First-principles data

According to PET-OMAD-S (machine-learned potential), Ag3Al in I4/mmm has a cell volume V (Z = 2) of 129.4 Å³ and a volume per atom of 16.18 Å³.
At the DFT-r2SCAN level, Hf2CSe in R3m, #160 shows a unit cell volume (hexagonal axes, 12 atoms) of 189.8 Å³.
At the DFT-PBEsol level, FeMnCsO6 in P-31m, #162 (remark: not the ground state; doubtful) shows a cell volume of 268.0 Å³ and a number of atoms in the cell of 18.
At the DFT-r2SCAN level, MgSr7 in P4/mmm, #123 shows a volume of the unit cell of 414.5 Å³ and a number of atoms in the cell of 8.
According to DFT-PBEsol, LaCu4Sb3O4S2Se2 in I4mm, #107 has a unit cell volume of 504.3 Å³ and a number of atoms in the cell of 32.
At the r2SCAN+rVV10 level, Ga2SiS5 in P42/m, #84 shows a unit cell volume of 690.9 Å³ and a number of formula units Z of 4.
According to DFT (LDA), TaOF2 in P4/mmm, #123 has a unit cell volume (4 atoms) of 61.51 Å³.
According to DFT-PBEsol, B2 ScRu in Pm-3m has a unit cell volume of 31.81 Å³ and a number of formula units Z of 1.
At the DFT-PBE level, C15 Zn2Zr in Fd-3m, #227 shows a cell volume of 396.1 Å³, a number of atoms in the cell of 24 and a volume per atom of 16.51 Å³.
At the PET-OMat-S (machine-learned potential) level, AlMo3 in Fm-3m, #225 shows a unit cell volume (Z = 4) of 248.1 Å³.
At the HSE03 level, V2WZrC4 in C2/m, #12 shows a volume of the unit cell of 161.4 Å³ and a number of formula units Z of 2.
According to PET-OMat-S (machine-learned potential), Ga3CaGe in Cm, #8 has a volume of the unit cell (Z = 2) of 214.9 Å³ and a volume per atom of 21.49 Å³.
At the DFT-PBEsol level, Nb2Hf2CN2 in Imm2, #44 shows a cell volume (14 atoms) of 176.5 Å³ and a volume per atom of 12.61 Å³.
At the DFT-PBEsol level, GeSn8C in Cm, #8 shows a unit cell volume (20 atoms) of 577.6 Å³.
At the DFT-PBE level, β′-ZnAu shows a conventional cell volume of 32.39 Å³ and a number of formula units Z of 1.
At the DFT-PBEsol level, MgZnSeTe in R3m shows a volume of the conventional unit cell (hexagonal axes) of 327.0 Å³ and a number of atoms in the cell of 12.
According to DFT-r2SCAN, Rb3CrO3 in P63/mcm has a cell volume V of 517.3 Å³, a number of formula units Z of 2 and a volume per atom of 36.95 Å³.
At the DFT-PBEsol level, Ni3CoFe2 in P2/m, #10 shows a cell volume (6 atoms) of 64.01 Å³.
At the DFT-PBEsol level, TiCu3 in Pmmn shows a volume of the unit cell of 99.62 Å³ and a number of formula units Z of 2.
According to r2SCAN+rVV10, CuBa2Sb in Fm-3m, #225 has a volume of the conventional unit cell (Z = 4) of 546.4 Å³.
At the PBE+D3(BJ) level, paraguanajuatite (dibismuth triselenide) shows a conventional cell volume (hexagonal axes) of 421.4 Å³, a number of formula units Z of 3 and a volume per atom of 28.09 Å³.
At the DFT-HSE06 level, TaK2SbO6 in Fm-3m, #225 shows a conventional cell volume (40 atoms) of 499.6 Å³.
At the DFT-r2SCAN level, Al5FeTi in P4/mmm, #123 shows a cell volume V (Z = 1) of 107.3 Å³.
According to vdW-DF-C09, MgZnO2 in P-4m2 has a unit-cell volume (8 atoms) of 96.18 Å³.
According to DFT-r2SCAN, CmBO3 in P-1, #2 has a volume of the conventional unit cell of 126.1 Å³ and a number of atoms in the cell of 10.
At the r2SCAN+U+rVV10 level, manganous bromide (MnBr2) in Fd-3m, #227 shows a unit cell volume (48 atoms) of 1298 Å³ and a volume per atom of 27.04 Å³.
According to DFT-PBEsol, InAlSc2N4 in P2/m, #10 has a unit cell volume of 173.9 Å³ and a number of formula units Z of 2.
According to PET-OMat-S (machine-learned potential), antifluorite sodium monoxide has a volume of the conventional unit cell of 174.6 Å³, a number of atoms in the cell of 12 and a volume per atom of 14.55 Å³.
According to r2SCAN+rVV10, SnPb3Te4 in Pmn21, #31 has a unit cell volume (Z = 2) of 634.6 Å³ and a volume per atom of 39.66 Å³.
According to optB86b-vdW, Pt4GeSi in C2/m has a volume of the unit cell (12 atoms) of 194.4 Å³.
At the DFT-r2SCAN level, SnPtCa in Pnma, #62 shows a unit cell volume (12 atoms) of 268.6 Å³.
At the r2SCAN+rVV10 level, C14H10IN3O2 in P-1, #2 shows a unit-cell volume (Z = 2) of 646.2 Å³.